Calculated properties

## NiCuIn [No. 156]
DFT (LDA) results
unit-cell volume (6 atoms): 80.29 Å³

## CsKSnO3 [No. 15]
DFT-r2SCAN results
unit-cell volume (24 atoms): 469.2 Å³

## HfTa15O35 [No. 6]
DFT-r2SCAN results
unit-cell volume (Z = 1): 709.4 Å³

## Ag2WSe4 [I-42m]
r²SCAN+rVV10 results
unit-cell volume: 372.5 Å³
number of formula units Z: 2

## Cs2AgF4 [No. 139]
DFT-PBE results
unit-cell volume (14 atoms): 305.3 Å³
volume per atom: 21.81 Å³

## Ti2Sn3O10 [No. 35]
DFT-HSE06 results
unit-cell volume (60 atoms): 679.8 Å³
volume per atom: 11.33 Å³

## MnTi(PO4)2 [R3]
r²SCAN+U results
unit-cell volume (hexagonal axes): 1348 Å³
number of formula units Z: 9

## HgCdSTe [No. 160]
DFT-r2SCAN results
unit-cell volume (hexagonal axes, 24 atoms): 730.6 Å³